Simulation summary

RuMo2Se4 (P-1, triclinic) / r²SCAN+rVV10 / shear modulus 33 GPa / Young's modulus 82 GPa
Zn3S2Te (R3m, rhombohedral) / r2SCAN meta-GGA / theoretical band gap 0.8 eV